Task: estimate the DFT-PBE result for InGaAs2 (P3m1).
Answer: unit cell volume (4 atoms) 106.8 Å³ and volume per atom 26.70 Å³

Task: estimate the DFT-PBE result for t-hafnium dioxide.
Answer: unit cell volume (6 atoms) 66.25 Å³ and volume per atom 11.04 Å³

Q: What does SevenNet-l3i5 (machine-learned potential) give for marcasite-type cobalt diantimonide (remark: doubtful: it relaxed to a cell whose proportions differ from the given one's by over 8%)?
A: The unit cell volume (Z = 2) is 124.7 Å³ and the volume per atom is 20.78 Å³.

Q: What does DFT-HSE06 give for AgCuIn$_{2}$S$_{4}$ (No. 82)?
A: The unit cell volume (16 atoms) is 369.7 Å³ and the volume per atom is 23.11 Å³.

Q: What does DFT-r2SCAN give for defect stannite zinc selenogallate?
A: The unit cell volume (14 atoms) is 336.6 Å³.

Q: What does PET-OMat-S (machine-learned potential) give for Mg$_{3}$MoO$_{6}$ (No. 146)?
A: The unit cell volume (hexagonal axes, Z = 3) is 324.2 Å³.

Task: estimate the r²SCAN+SOC result for Ba$_{3}$IrC$_{3}$N$_{3}$ (No. 176).
Answer: unit cell volume 430.5 Å³ and number of atoms in the cell 20

Task: estimate the PET-OMat-S+D3(BJ) (machine-learned potential) result for Bi$_{2}$Se$_{2}$Te (No. 160).
Answer: unit cell volume (hexagonal axes, Z = 3) 450.3 Å³ and volume per atom 30.02 Å³

Q: What does DFT-PBE give for CdZn$_{2}$S$_{2}$Te (No. 156)?
A: The unit cell volume is 151.3 Å³ and the number of atoms in the cell is 6.

Task: estimate the r²SCAN+rVV10 result for CsSnBr$_{3}$ (cesium tin tribromide) (No. 167).
Answer: unit cell volume (hexagonal axes, Z = 6) 1144 Å³ and volume per atom 38.14 Å³

Q: What does DFT-PBEsol give for Sm$_{2}$Co$_{2}$Ga (No. 71)?
A: The unit cell volume is 182.4 Å³ and the number of atoms in the cell is 10.

Q: What does DFT-r2SCAN give for TiMnIrSn (No. 216)?
A: The unit cell volume is 237.7 Å³ and the number of formula units Z is 4.